Computed values

formula; symmetry; method; result
Y2Ge3; Immm; DFT-PBEsol; cell volume V (Z = 2) 210.7 Å³
SrIn₂Se₄; I422, no. 97; WC; "unit cell volume 395.1 Å³; number of atoms in the cell 14"
Li₃LaI₆; C2, no. 5; r²SCAN+rVV10; volume of the conventional unit cell (20 atoms) 688.0 Å³
HfZr₂TiO₈; Pmm2, no. 25; DFT-PBEsol; "volume of the unit cell 124.3 Å³; number of formula units Z 1"